r2SCAN+rVV10 gives CuAu-ordered copper indium telluride a stiffness coefficient c11 of 86.5 GPa, a stiffness coefficient c12 of 26.2 GPa, a stiffness coefficient c13 of 43.7 GPa, a stiffness coefficient c33 of 71.4 GPa, a stiffness coefficient c44 of 29.2 GPa and a stiffness coefficient c66 of 13.0 GPa.
r2SCAN+rVV10 predicts that Y4OsBr4 (C2/c, monoclinic) has a stiffness coefficient c11 of 52.8 GPa, a stiffness coefficient c12 of 35.4 GPa, a stiffness coefficient c13 of 24.9 GPa, a stiffness coefficient c22 of 59.3 GPa, a stiffness coefficient c23 of 25.8 GPa and a stiffness coefficient c33 of 101 GPa.
DFT (r2SCAN) gives Ca2NiIrZn (Imm2) a stiffness coefficient c44 of 27.8 GPa, a stiffness coefficient c55 of 50.2 GPa and a stiffness coefficient c66 of 35.4 GPa.
DFT (r2SCAN) predicts that Pd5Se (C2/m, monoclinic) has a stiffness coefficient c44 of 49.7 GPa, a stiffness coefficient c55 of 39.6 GPa, a stiffness coefficient c66 of 24.3 GPa, a stiffness coefficient c15 of 23.2 GPa, a stiffness coefficient c25 of -0.9 GPa and a stiffness coefficient c35 of -26.6 GPa.
r2SCAN+rVV10 predicts that Ba2Ag2HfSe5 (C2/m, monoclinic) has a stiffness coefficient c46 of -3.5 GPa.
r2SCAN+rVV10 gives La5AlSe4 (I4/m, tetragonal) a stiffness coefficient c11 of 144 GPa, a stiffness coefficient c12 of 35.7 GPa, a stiffness coefficient c13 of 18.1 GPa, a stiffness coefficient c33 of 163 GPa, a stiffness coefficient c44 of 21.2 GPa and a stiffness coefficient c66 of 38.8 GPa.
DFT (r2SCAN) predicts that Y2ScAlS6 (R3, rhombohedral) has a stiffness coefficient c11 of 132 GPa, a stiffness coefficient c12 of 73.5 GPa, a stiffness coefficient c13 of 52.2 GPa, a stiffness coefficient c33 of 101 GPa, a stiffness coefficient c44 of 35.0 GPa and a stiffness coefficient c14 of -0.4 GPa.
r2SCAN+rVV10 predicts that Pb2Se5 (P1, triclinic) has a stiffness coefficient c44 of 14.3 GPa, a stiffness coefficient c55 of 12.3 GPa, a stiffness coefficient c66 of 14.2 GPa, a stiffness coefficient c14 of 3.4 GPa, a stiffness coefficient c15 of -3.1 GPa and a stiffness coefficient c16 of 0.1 GPa.
r2SCAN+rVV10 predicts that Ag2AlTeSe4 (P1, triclinic) has a stiffness coefficient c11 of 32.8 GPa, a stiffness coefficient c12 of 21.9 GPa, a stiffness coefficient c13 of 23.7 GPa, a stiffness coefficient c22 of 36.9 GPa, a stiffness coefficient c23 of 22.6 GPa and a stiffness coefficient c33 of 47.5 GPa.
DFT (r2SCAN) predicts that indium monosulfide (Pnnm, orthorhombic) has a stiffness coefficient c44 of 18.3 GPa, a stiffness coefficient c55 of 19.4 GPa and a stiffness coefficient c66 of 30.1 GPa.
DFT (r2SCAN) predicts that La5Sn (Cmmm) has a stiffness coefficient c44 of 23.2 GPa, a stiffness coefficient c55 of 30.7 GPa and a stiffness coefficient c66 of 16.9 GPa.
DFT (r2SCAN) predicts that SrWO2N (P1, triclinic) has a stiffness coefficient c24 of -20.8 GPa, a stiffness coefficient c25 of -0.8 GPa, a stiffness coefficient c26 of 0.9 GPa, a stiffness coefficient c34 of 8.7 GPa, a stiffness coefficient c35 of 0.6 GPa and a stiffness coefficient c36 of -1.4 GPa.